Calculated properties

At the r²SCAN+rVV10 level, C₁₆H₈S₃ in Pmn2₁ shows a unit cell volume (54 atoms) of 592.4 Å³. At the MACE-MPA-0 (machine-learned potential) level, As2 Cd1 Ge1 in Ama2 shows a unit-cell volume of 864.3 Å³ and a number of formula units Z of 8. According to revTPSS, Cs1 Te3 Tm1 Zn1 in Cmcm has a cell volume V (24 atoms) of 857.3 Å³. At the r2SCAN meta-GGA level, ZnAl2GeN4 in Cmc21 shows a unit cell volume of 347.2 Å³ and a number of atoms in the cell of 32. At the GGA-PBEsol level, B1 Li1 in P6₃/mmc shows a conventional cell volume (4 atoms) of 42.54 Å³ and a volume per atom of 10.64 Å³. At the PBE+U level, Mn2 O6 Rb3 V1 in P1̄ shows a unit-cell volume (Z = 2) of 437.8 Å³. At the GGA-PBEsol level, L12 FePd₃ in Pm3̄m shows a volume of the unit cell of 56.06 Å³, a number of atoms in the cell of 4 and a volume per atom of 14.02 Å³. According to r2SCAN meta-GGA, Ca1 Mn1 N3 Ti1 in Cmcm has a unit cell volume (Z = 4) of 297.8 Å³. According to r2SCAN meta-GGA, HfVAs in Pnma has a cell volume V of 193.8 Å³ and a number of atoms in the cell of 12. According to r2SCAN meta-GGA, Ni4AgSb in C2/m has a cell volume (Z = 2) of 156.1 Å³. At the r2SCAN meta-GGA level, Cu1 Ni1 O2 in I4₁/amd shows a cell volume of 302.7 Å³ and a number of formula units Z of 8. At the r2SCAN meta-GGA level, Li2 O2 Pd1 in Immm shows a unit-cell volume (Z = 2) of 103.0 Å³. According to r2SCAN meta-GGA, Hf3 Ir6 Si5 in Pmmn has a unit-cell volume of 423.6 Å³ and a number of formula units Z of 2. At the r2SCAN meta-GGA level, Cd1 Cl6 Rh1 in R3̄ shows a unit-cell volume (hexagonal axes) of 539.2 Å³ and a number of formula units Z of 3. At the GGA-PBEsol level, C1 N3 Nb1 Sc2 Ti1 in P6₃mc shows a unit cell volume (Z = 2) of 169.0 Å³. At the r2SCAN meta-GGA level, Ni3 Pd2 Ta1 in Cmmm shows a volume of the unit cell (12 atoms) of 156.2 Å³. At the r2SCAN meta-GGA level, HfZrTiN3 in C2/m shows a unit cell volume (Z = 4) of 266.9 Å³ and a volume per atom of 11.12 Å³. At the MACE-MPA-0 (machine-learned potential) level, Ta2Si in I4/mcm shows a cell volume (Z = 4) of 194.4 Å³. At the SevenNet-l3i5 (machine-learned potential) level, As3 Cd2 K1 Zn2 in R3̄m shows a unit-cell volume (hexagonal axes, Z = 3) of 610.8 Å³ and a volume per atom of 25.45 Å³. At the PET-OMAD-S (machine-learned potential) level, Al1 In1 Pt2 Zn4 in P6̄m2 shows a volume of the conventional unit cell of 130.2 Å³ and a number of atoms in the cell of 8. According to HSE06 hybrid DFT, Hg2 S5 Sn2 Zn1 in R3m has a unit cell volume (hexagonal axes, Z = 3) of 840.7 Å³ and a volume per atom of 28.02 Å³. According to r2SCAN meta-GGA, Cu1 Sb3 Ti2 in P4̄m2 has a conventional cell volume of 118.5 Å³, a number of atoms in the cell of 6 and a volume per atom of 19.75 Å³. According to GGA-PBEsol, Li1 Pt1 Si1 in F4̄3m has a conventional cell volume of 182.3 Å³, a number of formula units Z of 4 and a volume per atom of 15.19 Å³. At the PET-MAD-S 1.6 (machine-learned potential) level, layered hexagonal AlN in P63/mmc shows a cell volume V (Z = 2) of 39.18 Å³. According to r2SCAN meta-GGA, V2NiRh in P4/mmm has a conventional cell volume (Z = 1) of 49.96 Å³. According to vdW-DF-cx, Si2 Sn1 in I4/mmm has a volume of the unit cell of 117.7 Å³ and a number of atoms in the cell of 6. At the GGA-PBE level, Cd4 Se1 Te3 in P3m1 shows a cell volume of 276.9 Å³ and a number of atoms in the cell of 8. According to GGA-PBEsol, Al2 Ge2 La1 in P3̄m1 has a volume of the conventional unit cell (Z = 1) of 113.3 Å³. At the MACE-MPA-0 (machine-learned potential) level, B1 In3 N1 P3 in Cm shows a unit cell volume (16 atoms) of 307.3 Å³. At the PBE+U level, Ag1 F12 Li3 Mn2 in P3̄ shows a unit-cell volume (18 atoms) of 217.3 Å³ and a volume per atom of 12.07 Å³. At the r2SCAN meta-GGA level, Ca1 Ge1 N4 Si1 Zn1 in I4̄ shows a unit cell volume of 190.6 Å³, a number of formula units Z of 2 and a volume per atom of 11.91 Å³. At the SevenNet-l3i5 (machine-learned potential) level, O4 Rh1 Sb1 in P2₁/c shows a unit cell volume (Z = 2) of 140.1 Å³ and a volume per atom of 11.67 Å³.